Calculated properties

BaZn2AlSi (Imm2, orthorhombic)
functional: DFT-r2SCAN
volume: 21 Å³/atom

KNaCdTe2 (I-4m2)
functional: DFT-PBEsol
volume: 33 Å³/atom

TaP (001) grown on TiN (100)
functional: r2SCAN+rVV10
shortest distance across: 2.30 Å
contact potential: 1.64 eV

Ba2Zn4Ge3Bi (P-4m2, tetragonal)
functional: DFT-r2SCAN
colour CIELAB (L*): 77
colour CIELAB (a*): 0.00
colour CIELAB (b*): -5
colour CIELAB (C*): 5

Sr2AgBiO6 (P2_1/c, monoclinic)
functional: DFT-r2SCAN
vibrational free energy (50 K): 54 meV/atom
vibrational free energy (100 K): 52 meV/atom
vibrational free energy (200 K): 39 meV/atom
vibrational free energy (298 K): 18 meV/atom
vibrational free energy (600 K): -85 meV/atom
vibrational free energy (1000 K): -278 meV/atom

Co5Ag2Cu (P3m1, trigonal)
functional: DFT-PBEsol
density of states within about 0.4 eV of the Fermi level: 0.868 states/eV per atom
spin polarisation near the Fermi level: -59.86 %
shear modulus (Hill average): 67.21 GPa
Young's modulus (Hill average): 179.5 GPa
elastic constant C11: 300.9 GPa
elastic constant C12: 164.9 GPa

PtZn2Ga8 (C2/m)
functional: DFT-r2SCAN
field gradient Vzz (Zn): 6.85 ×10²¹ V/m²
field gradient's asymmetry (Zn): 0.24
quadrupole coupling size (Zn): 20.2 MHz
highest NQR line (Zn): 5.99 MHz

RhCu5 (Cmmm, orthorhombic)
functional: DFT-r2SCAN
nearest neighbours (Cu–Cu): 2.50 Å
nearest neighbours (Rh–Cu): 2.56 Å

Zr3RhAl3Ge2 (P-62m, hexagonal)
functional: DFT-r2SCAN
states at the Fermi level per eV per atom of its element (Zr 4d): 1.22
states at the Fermi level per eV per atom of its element (Rh 4d): 0.43
states at the Fermi level per eV per atom of its element (Al 3p): 0.19
states at the Fermi level per eV per atom of its element (Ge 4s): 0.008
states at the Fermi level per eV per atom of its element (Ge 4p): 0.12

GdYO2 (R-3m, rhombohedral)
functional: DFT-r2SCAN
electrons per atom (filled shells, O 2p): 4.9
band centre from the Fermi level (filled shells, O 2p): -5.12 eV

Ag2GeTeO6 (R3, rhombohedral)
functional: DFT-r2SCAN
remark: signs depend on the cell's orientation
ions' part of the Pockels coefficient (r33): -0.44 pm/V
ions' part of the Pockels coefficient (r22): 0.21 pm/V
ions' part of the Pockels coefficient (r41): -0.34 pm/V
ions' part of the Pockels coefficient (r51): 0.04 pm/V
ions' part of the Pockels coefficient (r11): -0.23 pm/V
ions' part of the Pockels coefficient (r13): -0.49 pm/V

Nb/Ge (111) metal-semiconductor junction
functional: DFT-r2SCAN
interface energy: 0.0646 J/m²

LaY2Ni9 (R-3m, rhombohedral)
functional: DFT-r2SCAN
nearest neighbours (Ni–Ni): 2.46 Å
nearest neighbours (Y–Ni): 2.85 Å
nearest neighbours (La–Ni): 2.88 Å

Sr6Sc2Al4O15 (C2, monoclinic), Fe substitutional on Sc (FeSc)
functional: r2SCAN with HSE06 band edges
transition level above valence band (-1/-3): 5.54 eV
transition level below conduction band (-1/-3): 0.24 eV

GaAl2Te3 (C2/m, monoclinic), nanosheet, 1 layer thick
functional: PBEsol+D3(BJ)
cleavage energy: 0.5 J/m2

Hf2Se (P6_3/mmc, hexagonal)
functional: DFT-r2SCAN
nearest neighbours (Hf–Se): 2.75 Å

Lu2Cu2In (P4/mbm, tetragonal)
functional: DFT-r2SCAN
superconducting gap: 0.064 meV
London penetration depth: 53 nm
coherence length: 1100 nm
Sommerfeld coefficient with phonon enhancement: 12 mJ/(K² mol of formula units)
states of both spins at Fermi level: 0.69 per eV per atom
plasma energy: 4.5 eV

BeCd3S4 (I-42m, tetragonal)
functional: PET-OMAD-S (machine-learned potential)
energy of formation: -0.7 eV/atom

Pm-3m TbMg(100) on I-42d AgAlS2(101)
functional: r2SCAN+rVV10 with HSE06 band edges
remark: this method failed a lab check: a barrier's change between two metals on one substrate; 4f levels left out
electron barrier: 0.75 eV
hole barrier: 2.44 eV

Ba2LiMgAu4Zn4 (C2/m, monoclinic)
functional: DFT-PBEsol
lowest optical phonon at the zone centre (negative if imaginary): 36.69 cm⁻¹

c-Zr3N4 (I-43d)
functional: Hartree-Fock
lowest optical phonon at the zone centre (negative if imaginary): 97.61 cm⁻¹

FeGeS (P2_1/c, monoclinic)
functional: r2SCAN + spin-orbit coupling
remark: The undoped crystal's own electrons and holes change the coefficient by 10 μV/K or more up to 10¹⁹ per cm³ at 600 K and up to 10²⁰ at 900 K, and the second set's often at heavier doping and lower temperature too. Those values, of which some even have their sign reversed, hang on the gap, and on giving electrons and holes the same relaxation time. r2SCAN usually makes a gap too narrow
undoped Seebeck coefficient (third, 300 K): 182 μV/K
undoped Seebeck coefficient (third, 600 K): 102 μV/K
undoped Seebeck coefficient (third, 900 K): 73 μV/K

GeAs (I4_1/a, tetragonal)
functional: DFT-r2SCAN
density: 4.85 g/cm³
energy above competing phases: 149 meV/atom
cohesive energy: 3.29 eV/atom
lab value: GeAs (tetragonal high-pressure phase (distorted NaCl), quenched, I4mm): density 6.1 g/cm³ (X-ray density)

Ba3In2P4 (C2/c)
functional: DFT-r2SCAN
lattice constant a: 14.06 Å
lattice constant b: 10.91 Å
lattice constant c: 7.134 Å
density: 4.643 g/cm³
mean distance to the nearest neighbour: 2.785 Å
β of the conventional cell: 90.37 °

Pd2AgGa6 (C2/m, monoclinic)
functional: DFT-r2SCAN
field gradient Vzz (Pd): 1.86 ×10²¹ V/m²
field gradient's asymmetry (Pd): 0.97
quadrupole coupling size (Pd): 29.7 MHz
highest NQR line (Pd): 7.89 MHz
field gradient Vzz (Ag): -3.79 ×10²¹ V/m²
field gradient's asymmetry (Ag): 0.98

W2ReC3 (P-62m, hexagonal)
functional: DFT-r2SCAN
energy of formation: -0.1 eV/atom

Hf5C4Bi3 (C2/m)
functional: DFT-r2SCAN
largest atomic moment: 0.23 μB
magnetisation: 0.00 T
size of the spin polarisation at Fermi level: 0.00 %

Cs5ScO4 (Pmmn, orthorhombic)
functional: r2SCAN+rVV10
energy above hull: 57 meV/atom
cohesive energy: 3.85 eV/atom
density: 4.82 g/cm³

Ti3GeO (Cmcm, orthorhombic), spin-orbit: if heavy
functional: r2SCAN with the coupling to phonons
Sommerfeld coefficient γ in r2SCAN, with any correction for spin-orbit coupling: 8.20 mJ/(mol K²)

SnSi3 (Pmmn, orthorhombic)
functional: DFT (LDA)
lowest optical phonon at the zone centre (negative if imaginary): 69.04 cm⁻¹

Zn5In2Te8(101) slab (C2, monoclinic)
functional: r2SCAN+rVV10
surface energy: 0.5 J/m2

Ta3CoN (P-1, triclinic)
functional: DFT-r2SCAN
mean Bader charge (Ta): 1.11 e
mean Bader charge (Co): -1.47 e
mean Bader charge (N): -1.87 e